DFT results

* GaIn2N3 [P-3m1]: GGA-PBEsol wavenumber of the lowest-lying optical phonon at the Brillouin zone centre (negative if imaginary) 105.5 cm⁻¹
* Cd2BeTe3 [P3m1]: r²SCAN wavenumber of the lowest-lying optical phonon at the Brillouin zone centre (negative if imaginary) 20.82 cm⁻¹, average high-frequency dielectric constant 7.331, orientationally averaged refractive index in the long-wavelength limit 2.708
* Al3CuNiIr [P4mm]: vdW-DF2 wavenumber of the lowest-lying optical phonon at the Brillouin zone centre (negative if imaginary) 84.69 cm⁻¹
* wurtzite MgTe, uniaxial ε_[11-20] = -3%, ε⊥ = 0: GGA-PBEsol wavenumber of the lowest-lying optical phonon at the Brillouin zone centre (negative if imaginary) 32.01 cm⁻¹, average high-frequency dielectric constant 5.620, orientationally averaged refractive index in the long-wavelength limit 2.371
* Al3InB2P6 [P3m1]: r²SCAN wavenumber of the lowest-lying optical phonon at the Brillouin zone centre (negative if imaginary) 52.00 cm⁻¹
* WCd3N4 [I-42m]: r²SCAN wavenumber of the lowest-lying optical phonon at the Brillouin zone centre (negative if imaginary) 90.07 cm⁻¹, direction-averaged lattice contribution to the thermal conductivity at 300 K 13.15 W/mK, κL (⊥ c, 300 K) 13.37 W/mK, direction-averaged lattice contribution to the thermal conductivity at 300 K with every element isotopically pure 13.50 W/mK
* delafossite PdCoO2 [R-3m], +2.4% biaxial strain in the (0001) plane, other dimensions held: HSE wavenumber of the lowest-lying optical phonon at the Brillouin zone centre (negative if imaginary) 169.5 cm⁻¹
* Cd2YAsO6 [R3]: MACE-MPA-0 (machine-learned potential) wavenumber of the lowest-lying optical phonon at the Brillouin zone centre (negative if imaginary) 80.06 cm⁻¹